Computed values

* Cu3Au-type TiZn3: r²SCAN Raman efficiency of the strongest peak 0 ×10⁻⁹ per cm per sr, differential Raman cross section per unit volume summed over all lines 0 ×10⁻⁹ per cm per sr